Calculated properties

When TiC (#156) is calculated with GFN1-xTB (tight binding), the volume of the conventional unit cell (Z = 5) is 107.3 Å³.